Calculated properties

formula; space group; functional; result
Ru3ScC; Pm-3m, No. 221; SOGGA; "unit cell volume 65.10 Å³; number of formula units Z 1"
Hf2Ir2BiSb; P-4m2; r²SCAN; "cell volume V 128.5 Å³; number of atoms in the cell 6; volume per atom 21.41 Å³"
Bi7BaO; P-3m1, No. 164; r²SCAN; cell volume V (18 atoms) 630.4 Å³
CoZnRbH6; P312, No. 149; LDA; volume of the conventional unit cell (9 atoms) 95.50 Å³
Rh3CaSiGe; P-6m2, No. 187; PET-OMAD-S (machine-learned potential); "volume of the unit cell 97.81 Å³; number of atoms in the cell 6"
FeCoV; P4/nmm, No. 129; MACE-MPA-0 (machine-learned potential); "unit cell volume 71.27 Å³; number of formula units Z 2"
wurtzite ZnS; P63mc; LDA; "cell volume V 73.82 Å³; number of formula units Z 2"
NiPt5Sb; P4/mmm; r²SCAN; cell volume (7 atoms) 115.5 Å³
Fe3VS4; Cc; r2SCAN+rVV10; volume of the unit cell (32 atoms) 476.2 Å³
AgGeTeSe; P4mm; r2SCAN+rVV10; "unit-cell volume (4 atoms) 96.84 Å³; volume per atom 24.21 Å³"
ZnN; F-43m; r²SCAN; "unit cell volume (8 atoms) 92.56 Å³; volume per atom 11.57 Å³"
rhombohedral barium titanium oxide; -; PBE; "unit cell volume (hexagonal axes) 202.0 Å³; number of formula units Z 3; volume per atom 13.46 Å³"
NiCoTe2; P-3m1; r²SCAN; cell volume V (Z = 1) 74.52 Å³
ordered Mg0.25Zn0.75Sb; Pc, No. 7; r2SCAN+rVV10; unit cell volume (16 atoms) 400.3 Å³
hcp Nb; P63/mmc; r²SCAN; "unit-cell volume 37.00 Å³; number of atoms in the cell 2"
HgAg2GeTe2Se2; C2, No. 5; r2SCAN+rVV10; "cell volume V (16 atoms) 461.3 Å³; volume per atom 28.83 Å³"
Sc2AlN3; C2/m; BEEF-vdW; "volume of the unit cell 254.6 Å³; number of atoms in the cell 24; volume per atom 10.61 Å³"
Ni4Nb5P4; I4/m, No. 87; r²SCAN; "conventional cell volume 346.3 Å³; number of atoms in the cell 26"
Ca2HfS4; I4/mmm; optPBE-vdW; unit cell volume (14 atoms) 346.0 Å³
SnAl2SrO6; R32, No. 155; PBEsol; volume of the unit cell (hexagonal axes, Z = 3) 313.5 Å³
MgSiS3; R-3, No. 148; r2SCAN+D3(BJ); "unit cell volume (hexagonal axes) 525.7 Å³; number of formula units Z 6"
Y4As3P; Pm-3m, No. 221; r²SCAN; "unit cell volume 194.0 Å³; number of formula units Z 1"
GaCoY; P-62m, No. 189; r²SCAN; unit-cell volume (Z = 3) 160.3 Å³
GaB2P3O12; I-4, No. 82; r²SCAN; "volume of the unit cell 418.7 Å³; number of atoms in the cell 36; volume per atom 11.63 Å³"